Computed values

compound, symmetry, case, functional, result
Zr₂MgO₅, "Cmcm, #63", -, first-order quasi-harmonic phonons in HSE06 (with r2SCAN's k-mesh correction), mean linear thermal expansion at 300 K by HSE06 6.1 10⁻⁶/K; mean linear thermal expansion from 300 to 1000 K by HSE06 7.5 10⁻⁶/K; mean Grüneisen parameter at 300 K by HSE06 1.19; thermal pressure coefficient at 300 K by HSE06 2.78 MPa/K; Reuss bulk modulus at 300 K by HSE06 150.3 GPa; heat capacity at constant pressure at 300 K by HSE06 152.8 J/(mol K)
MnZnMg₂O₄, "I4̄2m, #121", -, r2SCAN+U, isochoric heat capacity (50 K) 20.0 J/(mol K); isochoric heat capacity (100 K) 56.8 J/(mol K); isochoric heat capacity (200 K) 118.4 J/(mol K); isochoric heat capacity (298 K) 152.8 J/(mol K); isochoric heat capacity (600 K) 185.6 J/(mol K); isochoric heat capacity (1000 K) 194.4 J/(mol K)
Ag₆MgY₅, "Immm, #71", -, r²SCAN, energy above hull 23 meV/atom; cohesive energy 3.58 eV/atom; states at Fermi level 0.65 per eV per atom; unenhanced Sommerfeld coefficient 18.5 mJ/(mol K²); density 6.72 g/cm³
V2CoPt8, C2/m, -, r²SCAN, energy above hull 61 meV/atom; cohesive energy 5.78 eV/atom; states at Fermi level 0.78 per eV per atom; unenhanced Sommerfeld coefficient 20.1 mJ/(mol K²); density 17.75 g/cm³; formation energy with spin-orbit coupling -0.354 eV/atom
Rh₅Cr₂, "C2/c, #15", -, PBEsol+DMFT, electronic heat capacity coefficient γ 26.719 mJ/(mol K²)
Ni₄Co₃, "R3, #146", sheared by +1.5% between the [11̄00] and [0001] axes, PBEsol+DMFT, electronic heat capacity coefficient γ 129.29 mJ/(mol K²)
Ti₃Sc, "P6₃/mmc, #194", -, r²SCAN, energy above hull 75 meV/atom; cohesive energy 4.45 eV/atom; states at Fermi level 0.86 per eV per atom; unenhanced Sommerfeld coefficient 8.12 mJ/(mol K²); density 4.15 g/cm³
Hf₂NiO₆, "P321, #150", -, "PET-MAD, harmonic, at constant volume, on a structure that the potential relaxed and DFT didn't", harmonic heat capacity at 298 K by a learned potential 166.5 J/(mol K)